DFT results

formula	symmetry	theory	result
carbon monoxide (CO)	Pnma, orthorhombic	r²SCAN+D3(BJ)	unit cell volume 158.1 Å³; number of atoms in the cell 8
Al2Te5 (aluminum telluride)	Cmc21, orthorhombic	r²SCAN+rVV10	unit cell volume 924.7 Å³; number of atoms in the cell 28
Cs2Ba2SrO4 (cesium barium strontium oxide)	R-3m, rhombohedral	r²SCAN+rVV10	unit cell volume (hexagonal axes) 625.6 Å³; number of atoms in the cell 27
disodium tetrafluoroberyllate (Na2BeF4)	Ama2, orthorhombic	r2SCAN	unit cell volume 322.6 Å³; number of formula units Z 4; volume per atom 11.52 Å³
KNaSn7 intermetallic	P3m1, trigonal	PET-OMat-S (machine-learned potential)	unit cell volume (9 atoms) 280.5 Å³
ordered MgS0.25Se0.25Te0.5	Amm2, orthorhombic	LDA	unit cell volume (16 atoms) 443.9 Å³; volume per atom 27.74 Å³
ReSTe	F-43m, cubic	PBE	unit cell volume 1067 Å³; number of formula units Z 16; volume per atom 22.23 Å³
chi-Co3W	-	r2SCAN	unit cell volume (Z = 2) 91.01 Å³
Na2LiNb3O6 (sodium lithium niobium oxide)	Cm, monoclinic	MACE-MPA-0 (machine-learned potential)	unit cell volume 267.0 Å³; number of atoms in the cell 24
TaVO5 (tantalum vanadium oxide)	P2/m, monoclinic	r2SCAN	unit cell volume (14 atoms) 213.3 Å³
CrCo3	P63/mmc	MEAM (force field)	unit cell volume (8 atoms) 88.82 Å³; volume per atom 11.10 Å³
CsRb2At3	P-3m1	PBEsol	unit cell volume 326.5 Å³; number of atoms in the cell 6
Nb3Au intermetallic	P4/mmm, tetragonal	HSE06	unit cell volume (4 atoms) 70.65 Å³
CsTmCdTe3 (cesium thulium cadmium telluride)	Cmcm, orthorhombic	PBE+D3	unit cell volume 859.2 Å³; number of formula units Z 4
Sr3IrC4 (strontium iridium carbide)	C2/m, monoclinic	r2SCAN	unit cell volume (Z = 2) 302.1 Å³
Sr3Mg3Sn8 intermetallic	Immm, orthorhombic	r2SCAN	unit cell volume 817.6 Å³; number of formula units Z 2